First-principles data

Q: What does r²SCAN give for Zn13Al3 [Amm2]?
A: The Zn 3d projected DOS at the Fermi level (states/eV per Zn atom) is 0.009 and the Al 3p projected DOS at the Fermi level (states/eV per Al atom) is 0.25.

Q: What does r²SCAN give for SrBa5O6 [C2/m]?
A: The magnetization M is 0.0 μ_B/atom.

Q: What does r²SCAN give for Ir3CoCr4 [I4/mmm]?
A: The (ρλ)_max (worst transport axis) is 15.4 ×10⁻¹⁶ Ω m².

Task: estimate the r²SCAN result for CuZr2La [P4mm].
Answer: plasma energy ħω_p 3.71 eV, r.m.s. Fermi speed 4.24 ×10⁵ m/s, electrical resistivity times electron MFP 15.6 ×10⁻¹⁶ Ω m², lowest Drude plasma frequency 2.58 eV, maximum Drude plasma frequency 4.16 eV and ρ0λ along the best axis 12.5 ×10⁻¹⁶ Ω m²